Computed values

Q: What does Stillinger-Weber (force field) give for ZnTe (space group P3m1, #156)?
A: The conventional cell volume (20 atoms) is 567.7 Å³.

Q: What does HSE06 give for IrVO4 (space group Cmcm, #63)?
A: The conventional cell volume is 295.7 Å³ and the number of atoms in the cell is 24.

Q: What does PET-OMat-S (machine-learned potential) give for In3Se2S2 (space group C2/m, #12)?
A: The conventional cell volume (Z = 2) is 348.6 Å³.

Task: estimate the PBEsol result for Hg2Al2SeTe3 (space group C2).
Answer: conventional cell volume 455.7 Å³ and number of formula units Z 2

Q: What does PBEsol give for Sr2Zn3NiSi4N2 (space group C222, #21)?
A: The conventional cell volume (Z = 2) is 383.2 Å³.

Task: estimate the HSE06 result for TaWCo3Ni3 (space group Amm2).
Answer: conventional cell volume 182.9 Å³ and number of atoms in the cell 16

Task: estimate the r²SCAN result for La3Si2O (space group C2/c, #15).
Answer: conventional cell volume (Z = 4) 607.2 Å³

Task: estimate the PET-OMat-S (machine-learned potential) result for CaCd2As2 (space group P-3m1).
Answer: conventional cell volume (5 atoms) 123.8 Å³

Task: estimate the r²SCAN result for SrPdSn3 (space group I4mm, #107).
Answer: conventional cell volume 263.5 Å³ and number of atoms in the cell 10

Q: What does r2SCAN+rVV10 give for CsAlTe2 (space group I-42d, #122)?
A: The conventional cell volume (16 atoms) is 620.3 Å³ and the volume per atom is 38.77 Å³.

Task: estimate the r²SCAN result for Fe3GaAl (space group R-3m, #166).
Answer: conventional cell volume (hexagonal axes, Z = 6) 409.8 Å³

Task: estimate the HSE06 result for Ti4TaNbMo6 (space group Cm, #8).
Answer: conventional cell volume 384.3 Å³ and number of atoms in the cell 24